AgHg₂InSe₄ in Cm, monoclinic; HSE06 + spin-orbit coupling; hole effective mass along the heaviest direction: 1.7 m_0; effective hole mass for density of states calculations: 0.58 m_0; effective density of states for holes at T = 300 K: 1.1e+19 per cm³